Simulation summary

| formula | symmetry | case | theory | E_b^BSE (lowest singlet exciton) [eV] | energy of the first bright exciton relative to the lowest singlet exciton [meV] | energy difference ΔE between the first non-dark singlet state and the lowest singlet state [meV] | total oscillator strength density of the lowest-lying bright exciton [per nm³] | lowest bright exciton oscillator strength for optimally polarised light [per nm³] | energy of the lowest singlet exciton relative to the lowest triplet [meV] |
|---|---|---|---|---|---|---|---|---|---|
| Li3TlF6 | Pna21 | gap: G0W0 | the Bethe-Salpeter equation (on r²SCAN's bands) | 1.848 | 0.000 | 0.000 | 0.13 | 0.4 | 804.6 |